Simulation summary

Calculations on NaLiCo2O4 (C2/m) with PET-OMat-S (machine-learned potential) yield a volume of the conventional unit cell of 143.2 Å³, a number of formula units Z of 2 and a volume per atom of 8.950 Å³.
Calculations on beta-K2SO4-type Ba2SiO4 with r2SCAN yield a volume of the conventional unit cell of 447.7 Å³, a number of formula units Z of 4 and a volume per atom of 15.99 Å³.
Calculations on Fe (Fm-3m) with PBE (remark: doubtful) yield a volume of the conventional unit cell (4 atoms) of 41.21 Å³.
Calculations on hexagonal GdZrCo12P7 (P-6, #174) with PBE+U yield a volume of the conventional unit cell (Z = 1) of 248.8 Å³ and a volume per atom of 11.85 Å³.
Calculations on cubic Zr6InGa (Pm-3, #200) with mBEEF yield a volume of the conventional unit cell of 170.9 Å³ and a number of formula units Z of 1.
Calculations on Pd2GeSi (Pmn21) with PET-OMAD-S (machine-learned potential) yield a volume of the conventional unit cell (8 atoms) of 121.2 Å³ and a volume per atom of 15.15 Å³.
Calculations on triclinic NaCrV4O12 (P-1, #2) with r2SCAN+U yield a volume of the conventional unit cell of 202.7 Å³ and a number of atoms in the cell of 18.
With PBEsol, we obtain for wurtzite CdO (P63mc) a volume of the conventional unit cell (Z = 2) of 64.34 Å³ and a volume per atom of 16.09 Å³.
Calculations on monoclinic Bi2Sb2S2Te3Se (Cm, #8) with rev-vdW-DF2 yield a volume of the conventional unit cell of 599.9 Å³ and a number of formula units Z of 2.
Calculations on CuGa3O5 (C2/m) with r2SCAN+U+rVV10 yield a volume of the conventional unit cell (36 atoms) of 387.7 Å³.
Calculations on cubic KOsO3 with SG4 yield a volume of the conventional unit cell of 58.75 Å³, a number of formula units Z of 1 and a volume per atom of 11.75 Å³.
With r2SCAN, we obtain for monoclinic SrO4 (C2/c, #15) a volume of the conventional unit cell (Z = 4) of 247.9 Å³.
Calculations on monoclinic KScSnS4 (P2_1/m, #11) with PBE yield a volume of the conventional unit cell (14 atoms) of 378.1 Å³.
Calculations on monoclinic Si19C21 (C2, #5) with r2SCAN yield a volume of the conventional unit cell of 807.2 Å³, a number of formula units Z of 2 and a volume per atom of 10.09 Å³.
Calculations on triclinic SrAgIBr5 (P1, #1) with PET-OMAD-S (machine-learned potential) yield a volume of the conventional unit cell (8 atoms) of 291.7 Å³.
Calculations on orthorhombic CoCuPt8 (Cmmm, #65) with r2SCAN+rVV10 yield a volume of the conventional unit cell of 288.5 Å³ and a number of atoms in the cell of 20.
Calculations on trigonal Hf2ZrC2N (P-3m1, #164) with PET-MAD-S 1.6 (machine-learned potential) yield a volume of the conventional unit cell of 74.75 Å³, a number of atoms in the cell of 6 and a volume per atom of 12.46 Å³.
Calculations on cubic MnV2O4 with r2SCAN yield a volume of the conventional unit cell (56 atoms) of 607.6 Å³ and a volume per atom of 10.85 Å³.
With r2SCAN, we obtain for Ba2ScAuO6 (Fm-3m) a volume of the conventional unit cell of 549.0 Å³, a number of formula units Z of 4 and a volume per atom of 13.73 Å³.
Calculations on monoclinic Zn4SSe2Te (Cm, #8) with HSE06 yield a volume of the conventional unit cell of 378.6 Å³ and a number of formula units Z of 2.
With r2SCAN, we obtain for Pt4AgZn8 (Pmm2) a volume of the conventional unit cell (13 atoms) of 193.2 Å³.
With SevenNet-0 (machine-learned potential), we obtain for tetragonal MoTi4N5 (I4/mmm, #139) a volume of the conventional unit cell (Z = 2) of 194.6 Å³ and a volume per atom of 9.731 Å³.
With r2SCAN, we obtain for monoclinic In3C (P2_1/m, #11) a volume of the conventional unit cell (Z = 16) of 1434 Å³.
Calculations on orthorhombic DySBr (Pmmn, #59) with r2SCAN+D3(BJ) yield a volume of the conventional unit cell of 174.5 Å³ and a number of atoms in the cell of 6.
Calculations on orthorhombic CsBaI3 (Pnma, #62) with MACE-MPA-0+D3(BJ) (machine-learned potential) yield a volume of the conventional unit cell (20 atoms) of 966.3 Å³.
With r2SCAN, we obtain for triclinic Na3MoO4(IO3) (P-1, #2) a volume of the conventional unit cell of 366.5 Å³ and a number of atoms in the cell of 24.
With EAM (force field), we obtain for tetragonal FeAg (P4/mmm, #123) a volume of the conventional unit cell (2 atoms) of 29.95 Å³ and a volume per atom of 14.98 Å³.
Calculations on monoclinic FeTiO3 (Cc, #9) with r2SCAN+U yield a volume of the conventional unit cell (20 atoms) of 210.6 Å³.
Calculations on rhombohedral Co3PtSi4 (R3, #146) with PBEsol yield a volume of the conventional unit cell (hexagonal axes, Z = 3) of 275.1 Å³ and a volume per atom of 11.46 Å³.
With r2SCAN+rVV10, we obtain for orthorhombic Li2PaBr6 (Pnnm, #58) a volume of the conventional unit cell (18 atoms) of 510.3 Å³.
Calculations on rhombohedral Sc4Ir2Ag (R-3m, #166) with r2SCAN yield a volume of the conventional unit cell (hexagonal axes) of 406.1 Å³, a number of formula units Z of 3 and a volume per atom of 19.34 Å³.
Calculations on hexagonal ZnSe (P6_222, #180) with r2SCAN yield a volume of the conventional unit cell (Z = 3) of 123.7 Å³.